Ga₄PdNiY₂ (space group Amm2)
functional: r²SCAN
volume of the conventional unit cell: 283.5 Å³
number of formula units Z: 2

SnGeO₂ (space group Cm)
functional: LDA
volume of the conventional unit cell: 247.2 Å³
number of formula units Z: 4

Al₂BN₂P (space group Imm2)
functional: r²SCAN
volume of the conventional unit cell (12 atoms): 133.6 Å³

Be₈Zn₂PoTe₉ (space group P1)
functional: r2SCAN+rVV10
volume of the conventional unit cell: 474.0 Å³
number of formula units Z: 1

Ti₂TaNb₂O₁₉P₃ (space group P1)
functional: r²SCAN
volume of the conventional unit cell: 621.0 Å³
number of atoms in the cell: 54

HfNi₂BaO₆ (space group P1)
functional: r2SCAN+U
volume of the conventional unit cell (80 atoms): 964.8 Å³

Al₂Ga₃InSb₆ (space group Cm)
functional: PBEsol
volume of the conventional unit cell: 713.2 Å³
number of atoms in the cell: 24

aluminum antimonate (space group Cmcm)
functional: SevenNet-l3i5 (machine-learned potential)
volume of the conventional unit cell (Z = 4): 284.7 Å³